Simulation summary

formula	symmetry	functional	result
Sc<sub>7</sub>CoI<sub>12</sub>	R-3	HSE06 hybrid DFT	calculated E<sub>g</sub>^dir 0.80 eV; bandgap calculated with spin–orbit coupling (SOC) 0.75 eV; calculated smallest same-k valence-to-conduction gap with SOC 0.80 eV
Pd<sub>4</sub>O<sub>2</sub>BrCl<sub>3</sub>	Imm2	r2SCAN meta-GGA	calculated E<sub>g</sub>^dir 1.17 eV
C<sub>17</sub>H<sub>19</sub>NO<sub>2</sub>	P-1	r2SCAN+rVV10	calculated E<sub>g</sub>^dir 2.80 eV
GeAs2O7	P-1	r2SCAN meta-GGA	calculated E<sub>g</sub>^dir 3.55 eV
Ti<sub>2</sub>KBr<sub>8</sub>	P-1	r2SCAN+U+rVV10	calculated E<sub>g</sub>^dir 0.70 eV
lithium orthoniobate	I-43m	HSE06 hybrid DFT	calculated E<sub>g</sub>^dir 5.51 eV; bandgap calculated with spin–orbit coupling (SOC) 5.50 eV
RhSr<sub>2</sub>Se<sub>3</sub>F	P2<sub>1</sub>/c	r2SCAN meta-GGA	calculated E<sub>g</sub>^dir 0.72 eV
BiBa<sub>4</sub>SbO<sub>8</sub>	Cmmm	HSE06 hybrid DFT	calculated E<sub>g</sub>^dir 3.23 eV; bandgap calculated with spin–orbit coupling (SOC) 2.47 eV; calculated smallest same-k valence-to-conduction gap with SOC 3.02 eV